MgSiO₃ post-perovskite [Cmcm]
functional: r2SCAN
calculated band-gap energy: 6.02 eV
measured: MgSiO3 (enstatite, Pbca): band gap 8.8 eV (300 K, normal-incidence specular reflectance)

monoclinic InK₉Se₇ [P2₁/c]
functional: r2SCAN+rVV10
band center ε_4p − E_VBM of occupied Se states: -1.02 eV

triclinic HgCs₂Sb₄S₈ [P-1]
functional: r2SCAN+rVV10
formation energy per atom: -0.62 eV/atom

monoclinic ordered PtSe₁.₈Te₀.₂ [Cm]
functional: r2SCAN+D3(BJ)
lattice parameter a: 12.27 Å
b: 3.767 Å
c: 14.04 Å
mass density: 9.439 g cm⁻³
nearest-neighbor distance averaged over all atoms: 2.523 Å
β (conventional cell): 100.4 deg

tetragonal BeAg₂GeS₄ [I-4], Ge vacancy (VGe), growth conditions giving the lowest defect formation energy
functional: r2SCAN with HSE06 band edges
remark: further charges may be stable
formation energy at the VBM for charge state +2: 0.74 eV
formation energy at the VBM for charge state +1: 1.59 eV
formation energy at the VBM for charge state 0: 2.40 eV
formation energy at the VBM for charge state -1: 3.93 eV
formation energy at the VBM for charge state -2: 5.55 eV
formation energy at the VBM for charge state -3: 7.96 eV

orthorhombic Al₆PtPd₅ [Immm]
functional: r2SCAN
bandwidth of hyperbolic dispersion: 0.00 eV
average imaginary part of the interband relative permittivity (800–2500 nm): 5.8

hexagonal ZnRh₂NiBa₄ [P-6m2], Rh 3d level, reference: rhodium, in space group 225
functional: r2SCAN
Fermi-level-referenced binding energy (BE): 306.35 eV
core-level shift: -0.85 eV
initial-state component of the XPS chemical shift: -1.19 eV
final-state part of the XPS binding energy shift: 0.34 eV

cubic AuPdYMg [F-43m]
functional: HSE06
formation energy per atom: -0.86 eV/atom

tetragonal Au₃PdSr₂Sb₄ [P-4m2]
functional: r2SCAN+rVV10
interband ε2 at 0.5 eV: 55
interband ε2 at 0.75 eV: 46
interband ε2 at 1 eV: 24
interband ε2 at 1.25 eV: 15
interband ε2 at 1.5 eV: 9.8
interband ε2 at 2 eV: 13

tetragonal GaAgS₂, S-on-Ga antisite defect (SGa)
functional: HSE06
PL FWHM (300 K, electron capture, initial charge 0): 0.34 eV

stannite ZnCu₂SiS₄ [I-42m], absolute temperature 300 K
functional: r2SCAN
lattice component of thermal conductivity (κl): 7.7 W m⁻¹ K⁻¹
monoisotopic lattice thermal conductivity: 7.7 W m⁻¹ K⁻¹
phonon thermal conductivity κph in grains of size 100 nm: 3.1 W m⁻¹ K⁻¹
phonon thermal diffusivity Dph: 3.8 mm²/s
constant-volume heat capacity: 2.03 MJ/(m³ K)
heat-capacity-weighted anharmonic phonon linewidth as a percentage of frequency: 2.3

trigonal Ag₂MgSrSi₂ [P-3m1]
functional: HSE06
lowest q = 0 optical phonon frequency ν_opt (minus sign if imaginary): 68.39 cm^-1